Simulation summary

- AlAu2 [Fm-3m]: HISS unit cell volume (12 atoms) 221.0 Å³
- 18R-zinc sulfide [R3m]: PET-OMat-S (machine-learned potential) unit cell volume (hexagonal axes) 727.6 Å³, number of formula units Z 18
- SnAu [P4/mmm]: DFT-r2SCAN conventional cell volume (2 atoms) 43.69 Å³, volume per atom 21.84 Å³
- GeSi5 [P3m1]: PET-OMAD-S (machine-learned potential) volume of the conventional unit cell 122.5 Å³, number of atoms in the cell 6
- WNbSi2C4 [P3m1]: DFT-PBEsol cell volume (Z = 1) 93.82 Å³, volume per atom 11.73 Å³
- SrCd [Pm-3m]: DFT-r2SCAN unit cell volume 65.88 Å³, number of atoms in the cell 2, volume per atom 32.94 Å³
- BeMgSn2As4 [I-42m]: DFT-PBEsol volume of the conventional unit cell (16 atoms) 392.3 Å³
- InCoIrHf [Imm2]: DFT-r2SCAN cell volume (Z = 2) 130.3 Å³
- Hf3YN3 [P2/m]: DFT-r2SCAN unit-cell volume 196.1 Å³, number of formula units Z 2
- Te [Pm-3m]: r²SCAN+rVV10 cell volume 31.91 Å³, number of atoms in the cell 1, volume per atom 31.91 Å³
- SnSb2O6 [R3]: SevenNet-l3i5 (machine-learned potential) unit cell volume (hexagonal axes) 422.0 Å³, number of atoms in the cell 27
- AlAg3S4 [Amm2]: PET-OMat-S (machine-learned potential) cell volume V 359.2 Å³, number of atoms in the cell 16
- La2MgPd3Si4 [P-4m2]: DFT-r2SCAN conventional cell volume (Z = 1) 189.9 Å³
- BeHf2Si [Amm2]: DFT-r2SCAN cell volume V (Z = 2) 130.1 Å³
- Nb6Ca5NaO19 [C2]: DFT-r2SCAN cell volume V (Z = 4) 1619 Å³
- Cs4Se2Te3S [P1]: DFT-HSE06 volume of the conventional unit cell (10 atoms) 446.6 Å³
- Ta4Pa4N11 [Pm]: DFT-r2SCAN conventional cell volume 247.8 Å³, number of atoms in the cell 19
- LiMn3Te4 [P-43m]: DFT-r2SCAN unit-cell volume (Z = 1) 248.0 Å³
- Sc4SrBaO8 [F-43m]: rigid-ion Morse (force field) volume of the unit cell 830.0 Å³, number of formula units Z 4
- NO2RhF6 [P2/m]: r²SCAN+rVV10 unit-cell volume (10 atoms) 122.0 Å³
- ScBiO2 [Pmmn]: r²SCAN+rVV10 cell volume V (8 atoms) 148.0 Å³
- Sn3Pt2 [P6_3/mmc]: DFT-PBE unit cell volume (10 atoms) 223.3 Å³
- Cd4SSeTe2 [I-42m]: Stillinger-Weber (force field) unit-cell volume 478.9 Å³, number of formula units Z 2
- Hf3B2 [P4/mbm]: DFT-r2SCAN cell volume 145.4 Å³, number of atoms in the cell 10